Formula, Symmetry, Case, measured, Theory, Remark, Result
Ti4CN, P21/c, -, -, r2SCAN, -, superconducting gap 0.026 meV; London penetration depth 65 nm; coherence length 2000 nm; Sommerfeld coefficient with phonon enhancement 10 mJ/(K² mol of formula units); states of both spins at Fermi level 0.53 per eV per atom; plasma energy 3.5 eV
BiAlBa₂As, P2₁/m, -, -, r²SCAN+rVV10, -, mean Bader charge (Ba) 1.27 e; mean Bader charge (Al) 0.96 e; mean Bader charge (Bi) -1.57 e; mean Bader charge (As) -1.94 e
Sn3Te2Se, R32, -, -, PET-OMat-S (machine-learned potential), -, volume 31 Å³ per atom
CrAlZnS₄(1 1 0) surface, Imma, "terminated by a half-occupied layer of Zn, with 2 S beneath", -, r2SCAN, -, moment within spheres of topmost atoms (Cr) 2.69 μB
NaTl2NpS4, P2/m, -, -, r²SCAN+rVV10, -, effective density of valence states at 300 K 1.4e+19 per cm³; distance to the next valence band of its spin 0.66 eV; distance to the valence top of the other spin 0.19 eV
Ga₄Au₃AgY₂, P-4m2, -, -, r2SCAN, -, shear modulus 30.2 GPa; Young's modulus 82.8 GPa; Poisson ratio 0.37; density 9.82 g/cm³; hydrostatic bulk modulus 107 GPa; universal anisotropy index 0.32
Ba3NI3, C2/m, -, -, r²SCAN+rVV10, -, calculated band gap 2.1 eV
La3RhIn3Ge2, P-62m, -, -, r2SCAN, -, field gradient Vzz (La) -2.86 ×10²¹ V/m²; field gradient's asymmetry (La) 0.47; quadrupole coupling size (La) 14.3 MHz; highest NQR line (La) 2.98 MHz; field gradient Vzz (Rh) 4.21 ×10²¹ V/m²; field gradient's asymmetry (Rh) 0.00
Cu₂ZrHf₃, P4mm, -, -, r2SCAN, -, mean Bader charge (Cu) -1.23 e
V₂O₅, C2/m, "point defect Oᵢ, chemical potentials set by the host's decomposition products", -, r²SCAN+rVV10 with HSE06 band edges, further charges may be stable, formation energy with Fermi level in mid gap 1.63 eV
film of cubic TiW(100) [bcc (100)] on orthorhombic SrCO₃(101), -, -, -, r²SCAN+rVV10, this method failed a lab check: work of separation, work of separation 0.765 J/m²
Cr₂Mn₃Ge₃O₁₂, Ia-3d, -, "density = 5.197 g/cm³ (garnet, X-ray density)", r²SCAN+U, -, energy above hull 10 meV/atom; density 5.16 g/cm³